First-principles data

[r2SCAN] Al2 Ge1 Te1 in I-42d, no. 122: C33 = 88.97 GPa, C44 = 41.72 GPa, Hill-averaged Poisson ratio = 0.254, longitudinal sound speed in the polycrystalline material = 5.027 km s⁻¹, v_t (polycrystal) = 2.889 km s⁻¹, Debye temperature (elastic) = 319.6 K
[RPBE] ulexite (NaCaB5O6(OH)6·5H2O): C33 = 38.6 GPa, C44 = 12.1 GPa, C66 = 10.0 GPa
[HSE06] Ni1 Rh1 Ta4 in I422, no. 97: C33 = 425.4 GPa, C44 = 93.49 GPa, Hill-averaged Poisson ratio = 0.358, longitudinal sound speed in the polycrystalline material = 4.728 km s⁻¹, v_t (polycrystal) = 2.222 km s⁻¹, Debye temperature (elastic) = 294.5 K
[PBEsol] C3 Hf1 Ti5 in P31m, no. 157: C33 = 251.4 GPa, C44 = 22.66 GPa, Hill-averaged Poisson ratio = 0.309
[HSE06] C2 P1 Se1 Zr4 in P-6m2, no. 187: C33 = 352.1 GPa, C44 = 148.0 GPa, Hill-averaged Poisson ratio = 0.210, longitudinal sound speed in the polycrystalline material = 7.256 km s⁻¹, v_t (polycrystal) = 4.395 km s⁻¹, Debye temperature (elastic) = 575.0 K
[PBEsol] Al5 Nb1 in R32, no. 155: C33 = 269.4 GPa, C44 = 93.98 GPa, Hill-averaged Poisson ratio = 0.196, longitudinal sound speed in the polycrystalline material = 7.563 km s⁻¹, v_t (polycrystal) = 4.651 km s⁻¹, Debye temperature (elastic) = 605.7 K